Q: What does DFT-r2SCAN give for a neutral Ba vacancy in Ba2Sc2B4O11 (space group C2/c) (Ba-rich)?
A: The defect formation energy without geometry optimisation is 11.05 eV and the change in total magnetization is 1.9 Bohr magnetons.

Task: estimate the DFT-r2SCAN result for a neutral Pd vacancy in EuPdCd (space group Pnma) (Pd-rich).
Answer: defect formation energy without geometry optimisation 1.56 eV and change in total magnetization 0.3 Bohr magnetons

Task: estimate the r2SCAN+U result for a neutral P vacancy in Co2O5P (space group I41/amd) (P-rich) (remark: Another defect let the crystal relax to a form that is 17 meV per atom lower, so the crystal is unstable at 0 K, and these numbers are for the undistorted form).
Answer: defect formation energy without geometry optimisation 15.63 eV and change in total magnetization 0.8 Bohr magnetons

Task: estimate the DFT-r2SCAN result for a neutral P vacancy in niobyl phosphate (space group Pna21) (P-rich).
Answer: defect formation energy without geometry optimisation 17.41 eV and change in total magnetization 1 Bohr magnetons